DFT results

compound & space group & theory & result \\
\hline
tetragonal Au4RuSc5 & P4/mmm, no. 123 & DFT-PBEsol & volume of the conventional unit cell (10 atoms) 182.7 Å³; volume per atom 18.27 Å³ \\
orthorhombic NbInO4 & Pnc2, no. 30 & mBEEF & volume of the conventional unit cell 147.3 Å³; number of formula units Z 2 \\
monoclinic W3MoS6Se2 & Cm, no. 8 & PET-OMAD-S+D3(BJ) (machine-learned potential) & volume of the conventional unit cell 408.8 Å³; number of atoms in the cell 24; volume per atom 17.03 Å³ \\
inverse spinel TiMg2O4 & Imma, no. 74 & rigid-ion Morse (force field) & volume of the conventional unit cell 307.6 Å³; number of formula units Z 4 \\
HfCoGe & Pnma & DFT-r2SCAN & volume of the conventional unit cell (Z = 4) 181.4 Å³ \\
orthorhombic ordered ZnSe0.5Te0.5 & Pmn21, no. 31 & SevenNet-0 (machine-learned potential) & volume of the conventional unit cell (8 atoms) 212.2 Å³ \\
rhombohedral CdSe & R-3m, no. 166 & rev-vdW-DF2 & volume of the conventional unit cell (hexagonal axes, 12 atoms) 369.5 Å³; volume per atom 30.79 Å³ \\
monoclinic InAg8Au2Sb & C2/m, no. 12 & r2SCAN+D3(BJ) & volume of the conventional unit cell 429.9 Å³; number of atoms in the cell 24 \\
monoclinic InTlCl6 & C2, no. 5 & r2SCAN+rVV10 & volume of the conventional unit cell (Z = 2) 432.2 Å³ \\
RuIr2 & Immm & DFT-r2SCAN & volume of the conventional unit cell (6 atoms) 83.77 Å³ \\
tetragonal SnHf3O8 & P-4m2, no. 115 & DFT-r2SCAN & volume of the conventional unit cell 133.2 Å³; number of atoms in the cell 12 \\
LaNi2Si2 & I4/mmm & DFT-PBE & volume of the conventional unit cell (Z = 2) 164.3 Å³; volume per atom 16.43 Å³ \\
orthorhombic Li2CO3 & Cmc21, no. 36 & DFT-r2SCAN & volume of the conventional unit cell (Z = 4) 225.1 Å³ \\
monoclinic V3CrO9 & C2/c, no. 15 & DFT-r2SCAN & volume of the conventional unit cell (Z = 4) 776.4 Å³; volume per atom 14.93 Å³ \\
Hf3TiS3Se5 & P3m1 & vdW-DF-C09 & volume of the conventional unit cell 272.3 Å³; number of atoms in the cell 12 \\
gamma′-Co3Ti & - & DFT-PBEsol & volume of the conventional unit cell (Z = 1) 44.58 Å³ \\
rhombohedral Al4PtSi & R-3m, no. 166 & MACE-MPA-0 (machine-learned potential) & volume of the conventional unit cell (hexagonal axes, 18 atoms) 315.4 Å³ \\
tetragonal SnBaF4 & - & rev-vdW-DF2 & volume of the conventional unit cell 209.2 Å³; number of formula units Z 2 \\
trigonal WTiP2 & P-3m1, no. 164 & DFT-r2SCAN & volume of the conventional unit cell 58.90 Å³; number of atoms in the cell 4 \\
tetragonal AgTi2 & I4/mmm, no. 139 & PET-OMat-S (machine-learned potential) & volume of the conventional unit cell (Z = 2) 103.9 Å³ \\
tetragonal PdK2Cl4 & P4/mmm, no. 123 & HSE06+D3 & volume of the conventional unit cell 193.6 Å³; number of atoms in the cell 7 \\
hexagonal ZnNiBaH6 & P-6m2, no. 187 & DFT-PBEsol & volume of the conventional unit cell (Z = 1) 88.79 Å³; volume per atom 9.866 Å³ \\
orthorhombic V2Ta2CN3 & Pmm2, no. 25 & DFT-PBEsol & volume of the conventional unit cell 77.98 Å³; number of formula units Z 1 \\
orthorhombic Au4MnTi & Cmmm, no. 65 & DFT-r2SCAN & volume of the conventional unit cell (Z = 2) 202.1 Å³ \\